Calculated properties

Calculations on CaSbS₂I [C2/m] with r2SCAN+rVV10 yield an electron mass within layers of 0.33 m_e, an electron density of states mass of 1.3 m_e, an effective density of conduction states at 300 K of 3.7e+19 per cm³, a distance to the next conduction band of 0.81 eV, a hole mass of 1.1 m_e and a hole mass within layers of 1.1 m_e.
Calculations on FeGeOSe [Pca2₁] with r2SCAN+rVV10 yield an electron mass within layers of 2.9 m_e, an electron density of states mass of 10 m_e, an effective density of conduction states at 300 K of 8.2e+20 per cm³, a distance to the next conduction band of its spin of 0.00 eV, a hole mass of 1.1 m_e and a hole mass within layers of 0.76 m_e.
Calculations on PbSe [Cmcm] with r2SCAN+rVV10 yield an electron mass within layers of 0.43 m_e, an electron density of states mass of 1.0 m_e, an effective density of conduction states at 300 K of 2.5e+19 per cm³, a distance to the next conduction band of 0.42 eV, a hole mass of 0.23 m_e and a hole mass within layers of 0.16 m_e. When PbSe (Fm-3m) is measured, the hole mass is 0.34 m_e (300 K).
Calculations on NpHfS₄ [C2/m] with r2SCAN+rVV10 yield an electron mass within layers of 3.2 m_e, an electron density of states mass of 4.3 m_e, an effective density of conduction states at 300 K of 2.3e+20 per cm³, a distance to the next conduction band of its spin of 0.01 eV, a hole mass of 4.5 m_e and a hole mass within layers of 3.5 m_e.
With r2SCAN+rVV10, we obtain for ScPSe₃S [P1̄] an electron mass within layers of 0.68 m_e, an electron density of states mass of 1.6 m_e, an effective density of conduction states at 300 K of 5.3e+19 per cm³, a distance to the next conduction band of 0.58 eV, a hole mass of 1.3 m_e and a hole mass within layers of 1.1 m_e.
Calculations on SiAs [Cmc21] with r2SCAN+rVV10 yield an electron mass within layers of 0.35 m_e, an electron density of states mass of 0.91 m_e, an effective density of conduction states at 300 K of 2.2e+19 per cm³, a distance to the next conduction band of 0.00 eV, a hole mass of 1.4 m_e and a hole mass within layers of 1.7 m_e.
Calculations on LiRuCl₆ [C2/m] with r2SCAN+rVV10 yield an electron mass within layers of 2.9 m_e, an electron density of states mass of 5.6 m_e, an effective density of conduction states at 300 K of 3.4e+20 per cm³, a distance to the next conduction band of its spin of 0.14 eV, a hole mass of 1.5 m_e and a hole mass within layers of 1.0 m_e.
Calculations on Pb₂IrBr₈ [P1̄] with r2SCAN+rVV10 yield an electron mass within layers of 2.0 m_e, an electron density of states mass of 6.5 m_e, an effective density of conduction states at 300 K of 4.1e+20 per cm³, a distance to the next conduction band of its spin of 1.90 eV, a hole mass of 3.5 m_e and a hole mass within layers of 3.1 m_e.